DFT (r2SCAN) gives the layered hexagonal MgMoN₂(101̄0) surface a surface formation energy of 2.64 J m⁻².